Calculated properties

1. BaCuH3 (space group Cmc21): r2SCAN meta-GGA quadrupole coupling size (Cu) 11.2 MHz, highest NQR line (Cu) 6.36 MHz
2. cubic Lu$_{4}$Rh$_{7}$Ge$_{6}$ (space group Im$\bar{3}$m, no. 229): r2SCAN meta-GGA quadrupole coupling size (Ge) 10.2 MHz, highest NQR line (Ge) 1.71 MHz
3. Mg2TaAlB8 (space group P6/mmm): r2SCAN meta-GGA quadrupole coupling size (Ta) 743 MHz, highest NQR line (Ta) 159 MHz, field gradient Vzz (Al) 0.12 ×10²¹ V/m², field gradient's asymmetry (Al) 0.00, quadrupole coupling size (Al) 0.442 MHz, highest NQR line (Al) 0.133 MHz
4. rhombohedral Mg$_{2}$Zr$_{2}$Zn$_{15}$ (space group R$\bar{3}$m, no. 166): r2SCAN meta-GGA quadrupole coupling size (Zr) 4.22 MHz, highest NQR line (Zr) 1.27 MHz
5. Zr2ZnAl (space group P4/mmm): r2SCAN meta-GGA quadrupole coupling size (Zn) 11.4 MHz, highest NQR line (Zn) 3.42 MHz, field gradient Vzz (Al) -2.00 ×10²¹ V/m², field gradient's asymmetry (Al) 0.00, quadrupole coupling size (Al) 7.11 MHz, highest NQR line (Al) 2.13 MHz
6. orthorhombic CsRbGa$_{2}$As$_{2}$O$_{7}$ (space group Imm2, no. 44): r2SCAN meta-GGA quadrupole coupling size (Rb) 21.8 MHz, highest NQR line (Rb) 11.1 MHz, field gradient Vzz (Ga) -2.79 ×10²¹ V/m², field gradient's asymmetry (Ga) 0.73, quadrupole coupling size (Ga) 11.5 MHz, highest NQR line (Ga) 6.27 MHz
7. Sr2CuF7 (space group C2/c): r2SCAN meta-GGA quadrupole coupling size (Cu) 157 MHz, highest NQR line (Cu) 78.6 MHz
8. SrMg2Sn4 (space group C2/c): r2SCAN meta-GGA quadrupole coupling size (Mg) 2.60 MHz, highest NQR line (Mg) 0.722 MHz